Simulation summary

r2SCAN predicts that Al3CuLa3Si2 in P-62m, no. 189 has a cell volume V (9 atoms) of 199.5 Å³.
PBEsol predicts that tetragonal scheelite VBiO4 has a unit cell volume (Z = 4) of 301.8 Å³.
vdW-DF-cx gives Fe2P-type Pd2Ge a cell volume V (9 atoms) of 133.1 Å³.
r2SCAN gives Zn4Pd2TaZr5 in I4/mmm, no. 139 a cell volume V of 431.2 Å³ and a number of atoms in the cell of 24.
r2SCAN+D4 predicts that (C3NSCl3)2(Cl2) in P-1 has a cell volume V (18 atoms) of 378.9 Å³.
r2SCAN predicts that AgRhTi4 in P4/mmm, no. 123 has a unit cell volume of 97.45 Å³ and a number of atoms in the cell of 6.
TM predicts that Al2InBSb4 in P3m1, no. 156 has a unit cell volume (Z = 1) of 218.6 Å³.
r2SCAN predicts that SrCuSn2 in Cmcm has a unit-cell volume (Z = 4) of 407.5 Å³.
PBEsol predicts that MoWRe2O12 in P4mm, no. 99 has a volume of the conventional unit cell of 214.4 Å³ and a number of atoms in the cell of 16.
rev-vdW-DF2 predicts that ZrAl2Si in Cmcm has a unit-cell volume of 269.7 Å³, a number of formula units Z of 4 and a volume per atom of 16.86 Å³.
PBE predicts that Cd3Pd in Pm-3m, no. 221 (remark: doubtful) has a volume of the conventional unit cell (Z = 1) of 77.39 Å³ and a volume per atom of 19.35 Å³.
LDA gives CsCl-type RbBr in Pm-3m a cell volume V of 62.58 Å³ and a number of atoms in the cell of 2.
PBEsol gives HfGeSe in P4/nmm, no. 129 a conventional cell volume (Z = 2) of 109.6 Å³.
r2SCAN predicts that stannite CdCu2SiTe4 has a volume of the unit cell of 446.9 Å³ and a number of atoms in the cell of 16.
PBE+U predicts that Co2SrP2O8 in P-1, no. 2 has a unit cell volume (Z = 2) of 367.4 Å³.
r2SCAN gives GaGeO2N in C2/m, no. 12 a volume of the unit cell (Z = 4) of 212.4 Å³ and a volume per atom of 10.62 Å³.
r2SCAN gives LaIr2Ga3 in Cmcm a volume of the conventional unit cell (Z = 4) of 438.7 Å³.
PET-OMat-S (machine-learned potential) predicts that Co2RhNb in P4/mmm, no. 123 has a unit cell volume of 52.27 Å³ and a number of atoms in the cell of 4.
rVV10 predicts that ReWS2Te2 in P3m1, no. 156 has a conventional cell volume of 133.3 Å³ and a number of formula units Z of 1.
r2SCAN+rVV10 gives CdLaCsPo3 in Cmcm, no. 63 a unit-cell volume (24 atoms) of 991.0 Å³.
r2SCAN predicts that orthorhombic ZnGeN2 has a cell volume (16 atoms) of 182.2 Å³.
r2SCAN predicts that YNiHfN3 in C2/m has a cell volume V of 551.5 Å³ and a number of formula units Z of 8.
PET-OMat-S+D3(BJ) (machine-learned potential) gives TaScSr2O6 in P4/mmm, no. 123 a cell volume of 134.0 Å³, a number of atoms in the cell of 10 and a volume per atom of 13.40 Å³.
r2SCAN+rVV10 predicts that Bi3Sn2La in Pmc21, no. 26 has a conventional cell volume of 389.5 Å³, a number of atoms in the cell of 12 and a volume per atom of 32.46 Å³.